Formula; Space group; Case; Functional; Remark; Result
Y6In2C (1 1 1) surface; Fm-3m; 5.6 Å film; r2SCAN; -; "mean distance to the nearest neighbour 2.625 Å; distance between the film's outermost nuclei 2.905 Å; shortest distance between two atoms 2.422 Å"
CdZnSSe; Pmm2; -1.2% biaxial strain in the (001) plane; optPBE-vdW; -; volume 24.8 Å³/atom
BaAu2SnTe4; I222; -; r2SCAN+rVV10; -; "energy above hull 37 meV/atom; cohesive energy 3.53 eV/atom; density 7.04 g/cm³; formation energy with spin-orbit coupling -0.591 eV/atom"
Li7NbO6; R3; Mg_Li, site 3a at 0 0 0, in the growth that favours it most; r2SCAN with HSE06 band edges; "further charges may be stable; The perfect crystal gains by a distortion that a defect or a carrier set off in another calculation, so it is probably unstable at 0 K, and these numbers are for the undistorted form"; "formation energy with Fermi level at valence band top (charge +1) -3.44 eV; formation energy with Fermi level at valence band top (charge 0) 0.60 eV"
LaPd2In; Pmma; -; r2SCAN; -; "permittivity at 633 nm (ε1) -2.2; permittivity at 633 nm (ε2) 18"
Cs3Ge2Cl7; I4/mmm; -; r2SCAN+rVV10; -; "mean Bader basin volume (Cs) 37.8 Å³; mean Bader basin volume (Ge) 15.5 Å³; mean Bader basin volume (Cl) 31.6 Å³"
Sr3CaSb2S; Immm; -; HSE06; -; calculated band gap 1.40 eV
a-ZnO-GeO2-SnO2-In2O3 (24.7 mol% GeO2, 23.7 mol% SnO2 and 3.1 mol% In2O3, balance ZnO); -; -; r2SCAN with HSE06's shift; a learned potential made the glass; refractive index at 633 nm 1.982